[r²SCAN+U] LuCuB5O10 (Ibam, orthorhombic): energy above the convex hull = 20 meV atom⁻¹, density = 4.56 g/cm³
[r2SCAN meta-GGA] NaGa3O2F6 (P-3m1, trigonal): energy above the convex hull = 39 meV atom⁻¹, crystal binding energy relative to isolated atoms = 4.39 eV/atom, density = 4.18 g/cm³
[r²SCAN+rVV10] K2Ba3Br8 (Cmmm, orthorhombic): energy above the convex hull = 93 meV atom⁻¹, crystal binding energy relative to isolated atoms = 3.85 eV/atom, density = 3.86 g/cm³
[r2SCAN meta-GGA] CaNF (C2/m, monoclinic): energy above the convex hull = 68 meV atom⁻¹, crystal binding energy relative to isolated atoms = 4.96 eV/atom, density = 2.98 g/cm³
[r2SCAN meta-GGA] K6(SeO5)(SeO4) (P41212, tetragonal): energy above the convex hull = 0.0 meV atom⁻¹, crystal binding energy relative to isolated atoms = 3.61 eV/atom, density = 3.11 g/cm³
[r²SCAN+U] K2LiMnO4 (C2/m, monoclinic): energy above the convex hull = 11 meV atom⁻¹, density = 2.88 g/cm³
[r²SCAN+rVV10] C12H14N6Ni (P-1): energy above the convex hull = 193 meV atom⁻¹, crystal binding energy relative to isolated atoms = 4.83 eV/atom, density = 1.56 g/cm³
[r²SCAN+rVV10] Cs4RuO4 (C2/m): energy above the convex hull = 0.0 meV atom⁻¹, crystal binding energy relative to isolated atoms = 3.78 eV/atom, density = 5.41 g/cm³
[r2SCAN meta-GGA] RbBa2P5O15 (Pc, monoclinic): energy above the convex hull = 5 meV atom⁻¹, crystal binding energy relative to isolated atoms = 5.47 eV/atom, density = 3.60 g/cm³
[r²SCAN+rVV10] Ag2Bi2Al2S3Cl8 (P-62c, hexagonal): energy above the convex hull = 6 meV atom⁻¹, crystal binding energy relative to isolated atoms = 3.46 eV/atom, density = 3.91 g/cm³, energy of formation including the spin-orbit interaction = -1.155 eV/atom
[r²SCAN+rVV10] Tl2Pb2Te3 (C2/m): energy above the convex hull = 66 meV atom⁻¹, crystal binding energy relative to isolated atoms = 3.00 eV/atom, density = 8.12 g/cm³, energy of formation including the spin-orbit interaction = -0.299 eV/atom
[r2SCAN meta-GGA] Cs3ReH8 (I-42m): energy above the convex hull = 0.0 meV atom⁻¹, crystal binding energy relative to isolated atoms = 2.66 eV/atom, density = 4.82 g/cm³, energy of formation including the spin-orbit interaction = -0.301 eV/atom